[r2SCAN] Ag₂ZnSiS₄ (space group Pc, monoclinic), -1.5% biaxial strain in the (010) plane: E(ε) − E(0) = 2.764 meV per atom, half-trace of the in-plane stress tensor (compression negative) = -1.420 GPa
[SevenNet-l3i5 (machine-learned potential)] LaRu₂FeO₆ (lanthanum ruthenium iron oxide) (space group R3, rhombohedral), -2.4% biaxial strain in the (0001) plane: E(ε) − E(0) = 7.494 meV per atom, half-trace of the in-plane stress tensor (compression negative) = -4.181 GPa
[PET-OMAD-S (machine-learned potential)] In₅GaAs₂Sb₄ (space group C2, monoclinic), +1.5% biaxial strain in the (001) plane: E(ε) − E(0) = 3.102 meV per atom, half-trace of the in-plane stress tensor (compression negative) = 1.040 GPa
[PBEsol+D3(BJ)] GaAl3PAs3 (space group Amm2), +3% biaxial strain in the (001) plane: E(ε) − E(0) = 13.02 meV per atom, half-trace of the in-plane stress tensor (compression negative) = 3.109 GPa